Crystal & Space group & Method & Result \\
\hline
Sr$_{2}$Mg$_{6}$Ge$_{3}$ & #189 & r2SCAN meta-GGA & unscreened Drude ħω_p 2.41 eV; minimum Drude plasma frequency over polarization directions 1.81 eV; lowest plasmon excitation energy 12.20 eV; solar energy absorption of an opaque layer 51 %; T$_{vis}$ of a 10 nm film 22 %; bandwidth of hyperbolic dispersion 0.00 eV \\
LaNiCu & P-6m2 & r2SCAN meta-GGA & unscreened Drude ħω_p 3.99 eV; minimum Drude plasma frequency over polarization directions 3.67 eV; lowest plasmon excitation energy 11.30 eV; −ε$_{1}$/ε$_{2}$ at 633 nm 0.15; solar energy absorption of an opaque layer 40 %; T$_{vis}$ of a 10 nm film 21 % \\
HfRu$_{4}$Ga$_{3}$ & #47 & r2SCAN meta-GGA & unscreened Drude ħω_p 4.91 eV; minimum Drude plasma frequency over polarization directions 3.87 eV; lowest plasmon excitation energy 19.46 eV; solar energy absorption of an opaque layer 47 %; T$_{vis}$ of a 10 nm film 33 %; bandwidth of hyperbolic dispersion 0.00 eV \\
Ca$_{2}$La$_{4}$As$_{3}$N$_{2}$ & #139 & r2SCAN+rVV10 & unscreened Drude ħω_p 2.04 eV; minimum Drude plasma frequency over polarization directions 0.42 eV; lowest plasmon excitation energy 0.82 eV; optical transparency window width ΔE above the plasmon 0.62 eV; solar energy absorption of an opaque layer 69 %; T$_{vis}$ of a 10 nm film 53 % \\
Y$_{7}$Ir$_{2}$S$_{2}$ & #44 & r2SCAN meta-GGA & unscreened Drude ħω_p 1.44 eV; minimum Drude plasma frequency over polarization directions 0.74 eV; lowest plasmon excitation energy 14.97 eV; solar energy absorption of an opaque layer 52 %; T$_{vis}$ of a 10 nm film 42 %; bandwidth of hyperbolic dispersion 0.00 eV \\
Cu$_{6}$ZnIn & #187 & r2SCAN meta-GGA & unscreened Drude ħω_p 7.96 eV; minimum Drude plasma frequency over polarization directions 7.41 eV; lowest plasmon excitation energy 12.14 eV; −ε$_{1}$/ε$_{2}$ at 633 nm 3.2; solar energy absorption of an opaque layer 20 %; T$_{vis}$ of a 10 nm film 46 % \\
Dy12Re5C15 & P-62m & r2SCAN meta-GGA & unscreened Drude ħω_p 1.44 eV; minimum Drude plasma frequency over polarization directions 1.35 eV; lowest plasmon excitation energy 17.22 eV; solar energy absorption of an opaque layer 57 %; T$_{vis}$ of a 10 nm film 31 %; bandwidth of hyperbolic dispersion 0.00 eV \\
Mg$_{2}$Ag$_{3}$Ga & #65 & r2SCAN meta-GGA & unscreened Drude ħω_p 7.12 eV; minimum Drude plasma frequency over polarization directions 6.34 eV; lowest plasmon excitation energy 9.55 eV; −ε$_{1}$/ε$_{2}$ at 633 nm 1.0; solar energy absorption of an opaque layer 22 %; T$_{vis}$ of a 10 nm film 23 % \\
Mg2AgAl3 & P63/mmc & r2SCAN meta-GGA & unscreened Drude ħω_p 5.60 eV; minimum Drude plasma frequency over polarization directions 4.42 eV; lowest plasmon excitation energy 13.22 eV; −ε$_{1}$/ε$_{2}$ at 633 nm 0.84; solar energy absorption of an opaque layer 23 %; T$_{vis}$ of a 10 nm film 14 % \\
La3Mg3In8 & Immm & r2SCAN meta-GGA & unscreened Drude ħω_p 3.00 eV; minimum Drude plasma frequency over polarization directions 2.53 eV; lowest plasmon excitation energy 11.63 eV; −ε$_{1}$/ε$_{2}$ at 633 nm 0.09; solar energy absorption of an opaque layer 38 %; T$_{vis}$ of a 10 nm film 18 % \\
YPt5Si & P4/mmm & r2SCAN meta-GGA & unscreened Drude ħω_p 4.40 eV; minimum Drude plasma frequency over polarization directions 3.41 eV; solar energy absorption of an opaque layer 44 %; T$_{vis}$ of a 10 nm film 15 %; mean imaginary part of the interband dielectric function from 800 to 2500 nm 18 \\
ZrTaGaC & #187 & r2SCAN meta-GGA & unscreened Drude ħω_p 3.37 eV; minimum Drude plasma frequency over polarization directions 2.74 eV; lowest plasmon excitation energy 18.86 eV; solar energy absorption of an opaque layer 46 %; T$_{vis}$ of a 10 nm film 25 %; bandwidth of hyperbolic dispersion 0.00 eV \\
Sr$_{2}$Rh$_{3}$AuBi$_{4}$ & #115 & r2SCAN+rVV10 & unscreened Drude ħω_p 3.86 eV; minimum Drude plasma frequency over polarization directions 2.14 eV; lowest plasmon excitation energy 11.71 eV; −ε$_{1}$/ε$_{2}$ at 633 nm 0.32; solar energy absorption of an opaque layer 43 %; T$_{vis}$ of a 10 nm film 42 % \\
AgInBi & #216 & r2SCAN+rVV10 & unscreened Drude ħω_p 7.31 eV; lowest plasmon excitation energy 11.41 eV; −ε$_{1}$/ε$_{2}$ at 633 nm 1.4; solar energy absorption of an opaque layer 24 %; T$_{vis}$ of a 10 nm film 28 %; mean imaginary part of the interband dielectric function from 800 to 2500 nm 32 \\
Sr$_{2}$Zn$_{2}$Sn$_{3}$ & #63 & r2SCAN meta-GGA & unscreened Drude ħω_p 2.78 eV; minimum Drude plasma frequency over polarization directions 1.85 eV; lowest plasmon excitation energy 11.95 eV; solar energy absorption of an opaque layer 43 %; T$_{vis}$ of a 10 nm film 18 %; bandwidth of hyperbolic dispersion 0.00 eV \\
In$_{3}$Ga$_{3}$Sn$_{8}$ & #71 & r2SCAN meta-GGA & unscreened Drude ħω_p 5.99 eV; minimum Drude plasma frequency over polarization directions 5.90 eV; lowest plasmon excitation energy 12.89 eV; −ε$_{1}$/ε$_{2}$ at 633 nm 1.3; solar energy absorption of an opaque layer 16 %; T$_{vis}$ of a 10 nm film 12 % \\
YBiTe & I4/mmm & r2SCAN+rVV10 & unscreened Drude ħω_p 4.90 eV; minimum Drude plasma frequency over polarization directions 0.58 eV; lowest plasmon excitation energy 15.28 eV; solar energy absorption of an opaque layer 48 %; T$_{vis}$ of a 10 nm film 41 %; bandwidth of hyperbolic dispersion 1.31 eV \\
Au4GaBi5 & C2/m & r2SCAN+rVV10 & unscreened Drude ħω_p 4.97 eV; minimum Drude plasma frequency over polarization directions 4.31 eV; lowest plasmon excitation energy 10.36 eV; −ε$_{1}$/ε$_{2}$ at 633 nm 0.75; solar energy absorption of an opaque layer 27 %; T$_{vis}$ of a 10 nm film 17 % \\
Pt$_{3}$Cu$_{2}$Zn & #164 & r2SCAN meta-GGA & unscreened Drude ħω_p 5.40 eV; lowest plasmon excitation energy 18.65 eV; −ε$_{1}$/ε$_{2}$ at 633 nm 0.24; solar energy absorption of an opaque layer 37 %; T$_{vis}$ of a 10 nm film 21 %; bandwidth of hyperbolic dispersion 0.00 eV \\
Y$_{12}$Ni$_{5}$Ga & #71 & r2SCAN meta-GGA & unscreened Drude ħω_p 1.75 eV; minimum Drude plasma frequency over polarization directions 1.68 eV; lowest plasmon excitation energy 12.52 eV; −ε$_{1}$/ε$_{2}$ at 633 nm 0.13; solar energy absorption of an opaque layer 43 %; T$_{vis}$ of a 10 nm film 27 % \\
Sc$_{4}$Cu$_{3}$Zn & #47 & r2SCAN meta-GGA & unscreened Drude ħω_p 4.84 eV; minimum Drude plasma frequency over polarization directions 4.69 eV; lowest plasmon excitation energy 13.07 eV; −ε$_{1}$/ε$_{2}$ at 633 nm 0.15; solar energy absorption of an opaque layer 43 %; T$_{vis}$ of a 10 nm film 46 % \\
Sr$_{2}$AgAu$_{6}$Zn & #12 & r2SCAN meta-GGA & unscreened Drude ħω_p 4.16 eV; minimum Drude plasma frequency over polarization directions 3.41 eV; −ε$_{1}$/ε$_{2}$ at 633 nm 0.40; solar energy absorption of an opaque layer 38 %; T$_{vis}$ of a 10 nm film 30 %; bandwidth of hyperbolic dispersion 0.00 eV \\
Y$_{3}$Mg$_{3}$Ag$_{2}$Al & #189 & r2SCAN meta-GGA & unscreened Drude ħω_p 3.82 eV; minimum Drude plasma frequency over polarization directions 3.08 eV; lowest plasmon excitation energy 11.84 eV; −ε$_{1}$/ε$_{2}$ at 633 nm 0.54; solar energy absorption of an opaque layer 35 %; T$_{vis}$ of a 10 nm film 28 % \\
Pd$_{5}$Au$_{2}$Sn & #139 & r2SCAN meta-GGA & unscreened Drude ħω_p 3.43 eV; minimum Drude plasma frequency over polarization directions 3.30 eV; −ε$_{1}$/ε$_{2}$ at 633 nm 0.55; solar energy absorption of an opaque layer 33 %; T$_{vis}$ of a 10 nm film 24 %; bandwidth of hyperbolic dispersion 0.00 eV \\